First-principles data

compound; symmetry; theory; result
LiAuF4 (lithium tetrafluoroaurate); C2/c; DFT-r2SCAN; "mean phonon frequency (Li) 341 cm-1; mean phonon frequency (Au) 145 cm-1; mean phonon frequency (F) 318 cm-1"
CaCoSi4O10; Ccce; r2SCAN+U; "mean phonon frequency (Ca) 203 cm-1; mean phonon frequency (Co) 211 cm-1; mean phonon frequency (Si) 603 cm-1; mean phonon frequency (O) 510 cm-1"
rutile NiF2; P42/mnm; r2SCAN+U; "mean phonon frequency (Ni) 239 cm-1; mean phonon frequency (F) 319 cm-1"
Rb2MnO3; Cmcm; r2SCAN+U; "mean phonon frequency (Rb) 92 cm-1; mean phonon frequency (Mn) 321 cm-1; mean phonon frequency (O) 376 cm-1"
Ga2ZrI6; R-3; r2SCAN+rVV10; "mean phonon frequency (Ga) 77 cm-1; mean phonon frequency (Zr) 149 cm-1; mean phonon frequency (I) 76 cm-1"
HoTiSi; P4/nmm; DFT-r2SCAN; "mean phonon frequency (Ho) 102 cm-1; mean phonon frequency (Ti) 211 cm-1; mean phonon frequency (Si) 269 cm-1"
Y3Ni4B4C3; I4/mmm; DFT-r2SCAN; "mean phonon frequency (Y) 173 cm-1; mean phonon frequency (Ni) 219 cm-1; mean phonon frequency (B) 541 cm-1; mean phonon frequency (C) 564 cm-1"
Nb3VS6; P6_322; DFT-r2SCAN; "mean phonon frequency (Nb) 224 cm-1; mean phonon frequency (V) 229 cm-1; mean phonon frequency (S) 310 cm-1"
Ba2SrRhO6; C2/m; DFT-r2SCAN; "mean phonon frequency (Ba) 84 cm-1; mean phonon frequency (Sr) 169 cm-1; mean phonon frequency (Rh) 265 cm-1; mean phonon frequency (O) 356 cm-1"
Bi2PdO4; P4/ncc; DFT-r2SCAN; "mean phonon frequency (Bi) 104 cm-1; mean phonon frequency (Pd) 200 cm-1; mean phonon frequency (O) 396 cm-1"
BaAu2SiTe4; I222; r2SCAN+rVV10; "mean phonon frequency (Ba) 66 cm-1; mean phonon frequency (Au) 64 cm-1; mean phonon frequency (Si) 319 cm-1; mean phonon frequency (Te) 105 cm-1"
natrotantite (Na2Ta4O11); -; DFT-r2SCAN; "mean phonon frequency (Na) 141 cm-1; mean phonon frequency (Ta) 176 cm-1; mean phonon frequency (O) 459 cm-1"
Rb6CaI8; R-3; r2SCAN+rVV10; "mean phonon frequency (Rb) 67 cm-1; mean phonon frequency (Ca) 158 cm-1; mean phonon frequency (I) 60 cm-1"
C4H4Li2O6 (lithium tartrate); Cc; r2SCAN+rVV10; "mean phonon frequency (Li) 409 cm-1; mean phonon frequency (H) 1716 cm-1; mean phonon frequency (C) 945 cm-1; mean phonon frequency (O) 506 cm-1"
K4U3MoO12; I4/mmm; r2SCAN+U; "mean phonon frequency (K) 128 cm-1; mean phonon frequency (U) 173 cm-1; mean phonon frequency (Mo) 195 cm-1; mean phonon frequency (O) 333 cm-1"
Zr3O; R-3c; DFT-r2SCAN; "mean phonon frequency (Zr) 170 cm-1; mean phonon frequency (O) 411 cm-1"
Tb2S3; Pnma; DFT-r2SCAN; "mean phonon frequency (Tb) 108 cm-1; mean phonon frequency (S) 238 cm-1"
NiSb2 (nickel diantimonide); Pnnm; DFT-r2SCAN; "mean phonon frequency (Ni) 200 cm-1; mean phonon frequency (Sb) 125 cm-1"
Ba3Mo2O9; R-3c; DFT-r2SCAN; "mean phonon frequency (Ba) 91 cm-1; mean phonon frequency (Mo) 261 cm-1; mean phonon frequency (O) 408 cm-1"
KLaO2; R-3m; DFT-r2SCAN; "mean phonon frequency (K) 128 cm-1; mean phonon frequency (La) 135 cm-1; mean phonon frequency (O) 298 cm-1"
BaPd2S4; P2_1/m; DFT-r2SCAN; "mean phonon frequency (Ba) 74 cm-1; mean phonon frequency (Pd) 153 cm-1; mean phonon frequency (S) 265 cm-1"
CaMn7O12; Im-3; r2SCAN+U; "mean phonon frequency (Ca) 164 cm-1; mean phonon frequency (Mn) 277 cm-1; mean phonon frequency (O) 396 cm-1"
YMoB4; Pbam; DFT-r2SCAN; "mean phonon frequency (Y) 190 cm-1; mean phonon frequency (Mo) 249 cm-1; mean phonon frequency (B) 606 cm-1"
ScOF; P21/c; DFT-r2SCAN; "mean phonon frequency (Sc) 291 cm-1; mean phonon frequency (O) 441 cm-1; mean phonon frequency (F) 273 cm-1"